DFT results

Cs3PbMn2Cl9 (P-3m1)
functional: r2SCAN+U+rVV10
computed energy band gap: 3.83 eV

Sc10Mg2Co7B16 (P6/mmm)
functional: r2SCAN meta-GGA
computed energy band gap: 0.00 eV

YWN2 (Pnma)
functional: HSE06 hybrid DFT
computed energy band gap: 0.00 eV

Ni7Pt5 intermetallic (P1)
functional: HSE06 hybrid DFT
computed energy band gap: 0.00 eV

Rb2PbSe2O6 (R-3m)
functional: r2SCAN meta-GGA
computed energy band gap: 3.58 eV

LaMgSn2 intermetallic (P4/mmm)
functional: r2SCAN meta-GGA
computed energy band gap: 0.00 eV

Pt2TiS5Se (P3m1), -1% biaxial strain in the (0001) plane
functional: M06-SX
computed energy band gap: 0.67 eV

Sn2AsSe4 (Cc)
functional: HSE06 hybrid DFT
computed energy band gap: 0.00 eV